DFT results

| Formula | Space group | Functional | Remark | Result |
|---|---|---|---|---|
| Ca4MnSe5 | R-3m | r2SCAN+rVV10 | - | unit cell volume (hexagonal axes, Z = 6) 1472 Å³ |
| Mn5ZrSi8O24 | P2 | r2SCAN+U+rVV10 | - | unit cell volume 432.8 Å³; number of formula units Z 1; volume per atom 11.39 Å³ |
| Zr2Ta5C7 | C2/m | DFT (PBEsol) | - | unit cell volume 318.5 Å³; number of atoms in the cell 28; volume per atom 11.37 Å³ |
| Co2ZrSi2 | I4/mmm, tetragonal | MACE-MPA-0 (machine-learned potential) | - | unit cell volume 135.8 Å³; number of atoms in the cell 10 |
| PbZnSe2 | I4/mcm | DFT (PBE) | - | unit cell volume 386.7 Å³; number of atoms in the cell 16 |
| CaTaN2 | R-3m, rhombohedral | DFT (r2SCAN) | - | unit cell volume (hexagonal axes) 144.1 Å³; number of formula units Z 3 |
| PbCaS2 | R-3m, rhombohedral | r2SCAN-L | - | unit cell volume (hexagonal axes, Z = 3) 298.3 Å³ |
| InSbS3 | C2/m, monoclinic | PET-MAD-S 1.6+D3(BJ) (machine-learned potential) | - | unit cell volume (20 atoms) 481.1 Å³ |
| Mo2TcSi | P42/n | DFT (PBEsol) | - | unit cell volume (Z = 8) 461.8 Å³ |
| MnFePd2 | P4/mmm | DFT (PBE) | not the ground state | unit cell volume 57.80 Å³; number of atoms in the cell 4; volume per atom 14.45 Å³ |
| MnGa2Br4Cl4 | C2/m, monoclinic | r2SCAN+U+rVV10 | - | unit cell volume 617.8 Å³; number of atoms in the cell 22; volume per atom 28.08 Å³ |
| FeNbTe2Se2 | P-6m2, hexagonal | rVV10 | - | unit cell volume (6 atoms) 143.5 Å³ |
| BaPrAlTiO6 | P21/m, monoclinic | DFT (r2SCAN) | - | unit cell volume (Z = 2) 234.2 Å³; volume per atom 11.71 Å³ |
| AuCu2In | P4/mmm, tetragonal | PET-MAD-S 1.6 (machine-learned potential) | - | unit cell volume (4 atoms) 61.44 Å³; volume per atom 15.36 Å³ |
| GaAs | - | DFT (r2SCAN) | - | unit cell volume (8 atoms) 181.9 Å³ |
| Nb3Co | Pm-3n | DFT (PBEsol) | - | unit cell volume 126.3 Å³; number of formula units Z 2 |
| Fe2Se3S | Pm, monoclinic | DFT (PBEsol) | - | unit cell volume 91.21 Å³; number of formula units Z 1 |
| SrRu2As2 | I4/mmm | rev-vdW-DF2 | - | unit cell volume 195.9 Å³; number of formula units Z 2 |
| LiSc2Zr3Pt4AuPb2Sn3 | I-4m2, tetragonal | r2SCAN+rVV10 | - | unit cell volume (Z = 2) 667.8 Å³ |
| KLa2TaO6 | C2/m | DFT (r2SCAN) | - | unit cell volume 632.4 Å³; number of atoms in the cell 40 |
| KCo2O4 | P21/m, monoclinic | r2SCAN+U | - | unit cell volume 171.9 Å³; number of formula units Z 2; volume per atom 12.28 Å³ |
| SrZrS2F2 | P4mm, tetragonal | DFT (PBEsol) | - | unit cell volume (Z = 1) 95.48 Å³ |
| gamma-La | - | MACE-MPA-0 (machine-learned potential) | - | unit cell volume (2 atoms) 77.19 Å³; volume per atom 38.60 Å³ |
| rock-salt CdTe | - | PBEsol+SOC | - | unit cell volume 216.9 Å³; number of atoms in the cell 8; volume per atom 27.12 Å³ |